DFT results

- Ir5Mn [No. 65]: DFT (PBEsol) majority-spin plasma energy 5.5 eV, N(E_F) for majority spin 0.45 per eV per atom, majority-spin electron–phonon coupling constant λ 0.44, spin-resolved λ_tr for the majority channel 0.47, minority-spin plasma energy 4.0 eV, N(E_F) for minority spin 0.31 per eV per atom
- IrRuMg4Ge2 [No. 187]: PBEsol + spin-orbit coupling plasma frequency along the a axis 5.6 eV, Drude plasma energy ħω_p in the c direction 2.4 eV
- HfAsS [No. 71]: PBEsol + spin-orbit coupling ω_p 1.6 eV, square root of the mean-square Fermi velocity 0.39 ×10⁶ m/s, electron–phonon coupling-weighted log-average phonon energy ħω_log 16 meV, root-mean-square phonon energy ħω_2 weighted by electron–phonon coupling 20 meV, product λ⟨ω²⟩ of electron-phonon coupling strength and mean-square phonon energy 69 meV², median phonon energy weighted by α²F(ω)/ω 15 meV
- PdTeI [No. 131]: r2SCAN meta-GGA ω_p 3.9 eV, square root of the mean-square Fermi velocity 0.85 ×10⁶ m/s, spin-summed Fermi-level DOS 0.25 per eV per atom, λ_ep 0.59, λ_tr 0.95, phonon energy at 50% of the integrated transport EPC strength λ_tr 6.1 meV
- NbTi2Si2 [No. 127]: r2SCAN meta-GGA ω_p 3.5 eV, square root of the mean-square Fermi velocity 0.40 ×10⁶ m/s, spin-summed Fermi-level DOS 0.46 per eV per atom, λ_ep 0.24, λ_tr 0.24, phonon energy at 50% of the integrated transport EPC strength λ_tr 27 meV
- Pd16S7 [I-43m]: r2SCAN meta-GGA ω_p 1.9 eV, square root of the mean-square Fermi velocity 0.18 ×10⁶ m/s, spin-summed Fermi-level DOS 0.66 per eV per atom, λ_ep 0.58, λ_tr 0.56, phonon energy at 50% of the integrated transport EPC strength λ_tr 11 meV
- As3Se2 [No. 166]: r2SCAN meta-GGA plasma frequency along the a axis 3.4 eV, Drude plasma energy ħω_p in the c direction 2.5 eV
- HgSb2 [P-3m1]: r2SCAN meta-GGA ω_p 5.1 eV, square root of the mean-square Fermi velocity 1.00 ×10⁶ m/s, electron–phonon coupling-weighted log-average phonon energy ħω_log 6.2 meV, root-mean-square phonon energy ħω_2 weighted by electron–phonon coupling 8.5 meV, product λ⟨ω²⟩ of electron-phonon coupling strength and mean-square phonon energy 57 meV², median phonon energy weighted by α²F(ω)/ω 5.6 meV